1. PdPt₄B (C2/c): r²SCAN unit cell volume (24 atoms) 345.8 Å³
2. Hf₂CN (C2/m): DFT-LDA unit cell volume (Z = 4) 185.2 Å³, volume per atom 11.57 Å³
3. GeSb₂Se₂Te₂ (R3m): optB86b-vdW unit cell volume (hexagonal axes, Z = 3) 596.7 Å³
4. CsNa₂TaSe₄ (I4̄2m): DFT-LDA unit cell volume (16 atoms) 487.6 Å³
5. HfNiPt₂ (P4/mmm): r²SCAN unit cell volume 60.12 Å³, number of formula units Z 1, volume per atom 15.03 Å³
6. Hg2SnGeP4 (I-4): HSE unit cell volume (16 atoms) 381.3 Å³
7. Mg₃₁SnTe₂₄S₈ (Cmm2): HSEsol unit cell volume (128 atoms) 3872 Å³
8. KAg (Pm3̄m): r²SCAN unit cell volume 66.22 Å³, number of formula units Z 1, volume per atom 33.11 Å³
9. SrPd₂As₂ (I4/mmm): r²SCAN unit cell volume 199.4 Å³, number of formula units Z 2
10. ZnSnO2 (Cm): SevenNet-l3i5+D3(BJ) (machine-learned potential) unit cell volume (Z = 6) 394.9 Å³, volume per atom 16.45 Å³
11. Al₄NPAs₂ (P4̄2m): GFN1-xTB (tight binding) unit cell volume (8 atoms) 151.1 Å³
12. LiBa₂CuP₂ (P6̄m2): HSE unit cell volume (Z = 1) 145.4 Å³
13. CaMgBr4 (C2/m): r²SCAN+rVV10 unit cell volume (Z = 2) 352.2 Å³, volume per atom 29.35 Å³
14. LiSrSb (P63/mmc): DFT-LDA unit cell volume (6 atoms) 156.0 Å³
15. Pb₃Hg₂S₅ (I4/mmm): GGA-PBEsol unit cell volume (20 atoms) 474.2 Å³, volume per atom 23.71 Å³
16. Fe₂BeSi₃ (P3̄m1): r²SCAN unit cell volume (6 atoms) 60.78 Å³